First-principles data

- AlSc2Ga2N5 (R-3m): DFT-r2SCAN mass density 5.442 g/cm^3, average nearest-neighbour interatomic distance 2.136 Å, a-axis lattice constant 3.051 Å, lattice parameter c 37.06 Å, average Al-site bond length (6 nearest neighbors) 2.095 Å
- Ca7NiIr2O12 (R32): r2SCAN+U mass density 5.57 g/cm^3
- orthorhombic-I ZrO2: DFT-r2SCAN mass density 5.77 g/cm^3, signed distance to the hull of all other phases (positive above) 9 meV per atom, E_coh 7.52 eV atom⁻¹; vs expt.: ZrO2 (monoclinic, P21/c): cohesive energy 7.63 eV per atom (atomization enthalpy at 298 K, thermochemical cycle); ZrO2 (phase not stated): density 5.9 g/cm³ (ceramic, given as specific gravity)
- HfSn6Te8 (R-3): r2SCAN+rVV10 mass density 6.01 g/cm^3, signed distance to the hull of all other phases (positive above) 99 meV per atom, E_coh 3.49 eV atom⁻¹